tetragonal intermetallic ZrAgGa$_5$ (P4/mmm) by DFT (PBEsol) -> cell volume 125.2 Å³, number of atoms in the cell 7, volume per atom 17.89 Å³
tetragonal intermetallic Ca$_2$Au$_4$Ga$_3$Al (P$\bar{4}$m2) by r2SCAN meta-GGA -> cell volume 202.0 Å³, number of formula units Z 1
triclinic K$_7$Ga$_9$S$_{16}$ (potassium gallium sulfide) (P$\bar{1}$) by r2SCAN+rVV10 -> cell volume (Z = 2) 1562 Å³, volume per atom 24.41 Å³
hexagonal ordered Zn$_2$Ga$_{0.5}$Al$_{0.5}$ (P$\bar{6}$m2) by r2SCAN meta-GGA -> cell volume (6 atoms) 93.12 Å³
natrotantite (Na$_2$Ta$_4$O$_{11}$) by DFT (PBEsol) -> cell volume (hexagonal axes) 1224 Å³, number of formula units Z 6
rhombohedral ordered Hg$_{0.6}$Zn$_{0.4}$Se (R3m) by optPBE-vdW -> cell volume (hexagonal axes, 30 atoms) 847.4 Å³
tetragonal intermetallic Ti$_3$Ni$_2$In (P4/mmm) by DFT (PBEsol) -> cell volume (6 atoms) 89.48 Å³, volume per atom 14.91 Å³
Ti2NBr (P-6m2) by DFT (PBEsol) -> cell volume 52.60 Å³, number of formula units Z 1, volume per atom 13.15 Å³